First-principles data

Formula & Symmetry & System & Method & Calculated band gap [eV] & experimental value \\
\hline
rocksalt LiI(110) surface & - & 4.2 Å thin film & PBEsol & 3.83 & bulk LiI (Fm-3m): band gap = 6.0 eV \\
NaZnCo2F8 & Cmmm & - & HSE06 & 0.57 & - \\
O10 Si2 Sn1 Sr2 Zr1 & #2 & - & HSE06 & 5.82 & - \\
O3 Sr1 Te1 & #14 & - & HSE06 & 5.09 & - \\